Simulation summary

Compound; Symmetry; Theory; Result
orthorhombic Ba2 Mn2 O5; Pbam, #55; r2SCAN+U; "stiffness matrix element C44 82.3 GPa; stiffness matrix element C55 84.9 GPa; stiffness matrix element C66 71.0 GPa"
orthorhombic Ca1 Si2 Sr1; Pmc2_1, #26; r2SCAN; "stiffness matrix element C11 121 GPa; stiffness matrix element C12 25.2 GPa; stiffness matrix element C13 28.5 GPa; stiffness matrix element C22 85.3 GPa; stiffness matrix element C23 28.3 GPa; stiffness matrix element C33 93.4 GPa"